First-principles data

LiPdCuBe (P4/nmm, tetragonal) / PBEsol / cell volume V: 93.60 Å³ / number of atoms in the cell: 8
CaMgAsO4F (C2/c, monoclinic) / SevenNet-l3i5 (machine-learned potential) / cell volume V: 407.7 Å³ / number of atoms in the cell: 32
ordered Ba0.75Ca0.25O (Pm-3m, cubic) / SevenNet-0 (machine-learned potential) / cell volume V (8 atoms): 163.3 Å³
Fe2OSe (R-3m) / SevenNet-l3i5 (machine-learned potential) (remark: not the ground state; doubtful: it relaxed to a cell whose proportions differ from the given one's by over 8%) / cell volume V (hexagonal axes): 156.5 Å³ / number of formula units Z: 3
TiVMo2N2 (Amm2, orthorhombic) / MACE-MPA-0 (machine-learned potential) / cell volume V (12 atoms): 142.7 Å³ / volume per atom: 11.89 Å³
antifluorite dimagnesium carbide / AM05 / cell volume V (12 atoms): 159.9 Å³
monoclinic Cr3Te4 / MACE-MPA-0 (machine-learned potential) / cell volume V (Z = 2): 349.2 Å³
MnAu4 (C2/m, monoclinic) / r2SCAN / cell volume V: 173.1 Å³ / number of atoms in the cell: 10